Calculated properties

r2SCAN run on BiGaO3 (P4mm) finished: ΔH_f = -1.67 eV/atom
LDA run on InAl₉Sb₁₀ (P1), neutral aluminum monovacancy (V_Al) (site 3 of 9), pure-element reservoirs, 40-atom supercell (remark: doubtful: it includes the strain energy of another functional's geometry) finished: formation energy E_f = 2.78 eV
PBEsol run on barium (Ba) (Im-3m), biaxially strained by -1.5% in the (001) plane finished: mean density of states in a window of roughly ±0.2 eV centred on E_F = 1.286 states/eV per atom, average Fermi velocity = 3.807 10⁵ m/s, orientationally averaged unscreened plasma frequency = 3.050 eV, intraband plasma frequency ω_p (E ∥ ab) = 3.027 eV, Drude plasma energy ħω_p along the c axis = 3.095 eV, directionally averaged resistivity–mean free path product = 22.60 10⁻¹⁶ Ω m²
r2SCAN run on Rb₃Lu(BO₃)₂ (P-3m1) finished: B NQCC (absolute value) = 2.61 MHz, B NQR frequency ν_NQR (highest line) = 1.30 MHz, main component V_zz of the EFG tensor at O = -7.15 ×10²¹ V/m², asymmetry parameter η of the O EFG tensor = 0.64, O NQCC (absolute value) = 4.43 MHz, O NQR frequency ν_NQR (highest line) = 1.24 MHz
r2SCAN run on BaSi₂Te₅ (Fd-3m) finished: density = 4.61 g/cm^3, energy above the lowest-energy combination of other phases = 27 meV per atom, E_coh per atom = 3.43 eV/atom
LDA run on CdMg₅ (P-62m) finished: mean density of states in a window of roughly ±0.2 eV centred on E_F = 0.368 states/eV per atom
r2SCAN run on Ge7C (Pmm2), +2% biaxial strain in the (010) plane finished: cell parameter a = 3.891 angstrom, b-axis lattice constant = 7.618 angstrom, unit-cell parameter c = 5.505 angstrom, density = 5.295 g/cm^3, mean nearest-neighbour distance = 2.250 angstrom, smallest first-neighbour distance of germanium = 2.033 angstrom
PBEsol run on NaScSeTe (R3m) finished: Voigt–Reuss–Hill shear modulus = 25.20 GPa, aggregate Young's modulus Y (VRH) = 62.62 GPa, elastic modulus C11 = 85.43 GPa, elastic modulus C12 = 22.65 GPa, elastic modulus C13 = 23.22 GPa
r²SCAN + SOC run on Sc4Hf3O12 (P1) finished: spin splitting of the valence band = 6 meV, conduction-band spin splitting = 3 meV
r2SCAN run on Hf2VFe3 (R-3m) finished: logarithmic volume derivative of the magnetic moment = 2.01, bulk modulus of elasticity = 135 GPa
HSE06 run on CsNdNb2O7 (Pmc21) finished: optical permittivity ε_opt = 3.96, refractive index n = 1.99, refractive index anisotropy (Δn) = 0.109, sub-gap reflectivity R = 0.109, electronic polarisability = 20.0 Å³ per formula unit
r2SCAN run on KCuAlF₆(010) (Pnma), terminated by a half layer of F, with a half layer of AlF₂, a half layer of F and KCuF₂ beneath finished: average surface stress (f_xx + f_yy)/2 (positive in tension) = -0.3 N/m
r2SCAN run on silver hexafluoroantimonate (AgSbF₆) (Fm-3m) (remark: doubtful) finished: average nearest-neighbor distance at the 6-coordinate Ag site = 2.404 angstrom
r2SCAN run on Pd₃Au₈ (C2/m) finished: unscreened free-carrier plasma energy ħω_p = 6.33 eV, smallest principal value of unscreened ħω_p = 5.87 eV, ħω of the lowest plasmon = 23.86 eV, −ε_1/ε_2 at 633 nm = 0.49, solar absorptivity of the opaque material = 33 %, daylight transmittance of a 10 nm film = 31 %
HSE06 run on MgHg₂Te₃ (Cc) finished: calculated direct gap E_g^dir = 1.00 eV, calculated band gap with SOC = 0.71 eV, density = 6.43 g/cm^3, energy above the lowest-energy combination of other phases = 10 meV per atom
r2SCAN run on TaV₂Ge₆ (C222) finished: DOS at the Fermi level = 0.38 per eV per atom
r²SCAN+D4 run on Hg₃ZnSe₄ (R3m), biaxially strained by -1% in the (11-20) plane finished: mean atomic volume = 27.2 Å3/atom
r2SCAN run on Sc6Cu5Si (Cmmm) finished: width of the hyperbolic frequency range = 0.00 eV, absorptive part ε_2 of the interband dielectric function averaged from 800 to 2500 nm = 25
r²SCAN+rVV10 run on Pnma TiSi(001) on Cc Ga2Se3(010) (remark: this method failed a lab check: work of separation) finished: separation work = 1.13 J m-2
r²SCAN + SOC run on Hf6MnP2 (P-62m) finished: magnetocrystalline anisotropy energy per unit volume = 1.50 MJ/m³, magnetic anisotropy ΔE = 1.5 meV per magnetic atom
r2SCAN run on HfPd₄Pt₃ (Immm) finished: PDOS(E_F) of hafnium 5d orbitals per eV per atom of Hf = 0.14, PDOS(E_F) of palladium 4d orbitals per eV per atom of Pd = 0.73, PDOS(E_F) of platinum 5d orbitals per eV per atom of Pt = 0.61
r2SCAN run on orthorhombic copper germanium selenide, neutral germanium monovacancy (V_Ge), Ge-rich growth conditions finished: formation energy before relaxation = 1.83 eV
r²SCAN + SOC run on YSnF7 (P21/c), electrons finished: Seebeck coefficient α for a doping density of 1e+18/cm³ at 600 K = -558 μV K⁻¹, Seebeck coefficient α for a doping density of 1e+19/cm³ at 600 K = -361 μV K⁻¹, Seebeck coefficient α for a doping density of 1e+20/cm³ at 600 K = -177 μV K⁻¹
GW (G₀W₀@r²SCAN) run on Y₃AsO₆ (R-3) finished: calculated band gap = 3.99 eV
r²SCAN+rVV10 run on MnPt₃O₈ (R-3m), absolute temperature 300 K finished: phonon frequency at 50% of cumulative κ_lat (grain size 100 nm) = 114 cm-1, phonon frequency at 90% of cumulative κ_lat (grain size 100 nm) = 226 cm-1
PET-OMAD-S (machine-learned potential) run on HgCu₂SiS₂Se₂ (Fmm2) finished: bulk modulus B = 72 GPa
r²SCAN+rVV10 run on Pm-3m ScPt3(111) on P-3m1 Ba5Ta4O15(0001) (remark: this method failed a lab check: work of separation) finished: separation work = 1.14 J m-2
PBEsol run on SrAsP2 (P-1) (remark: doubtful: the gap is so narrow that the bands may be inverted) finished: conduction-band effective mass = 0.32 m0
r²SCAN+rVV10 run on cubic YB₆(110) on a monoclinic Pd₅B₂(11-1) substrate finished: separation work = 2.97 J m-2, shortest interatomic distance across the interface = 1.83 angstrom, Φ(YB₆) − Φ(Pd₅B₂) = 0.606 eV
HSE06 run on LiGaGe (P6₃mc) finished: calculated band gap = 0.08 eV
r²SCAN+rVV10 run on orthorhombic Ag₃PSe₄(010) on a cubic SrF₂(111) substrate finished: separation work = 0.344 J m-2, shortest interatomic distance across the interface = 2.57 angstrom, interface dipole (ID) = 0.444 eV
r2SCAN run on TiPt₂Zn₂ (C2/m) finished: ΔH_f = -0.68 eV/atom